Ti2Cu3Al (Cmmm)
functional: PBEsol+DMFT
electronic specific heat coefficient C<sub>el</sub>/T: 22.644 mJ/(mol K²)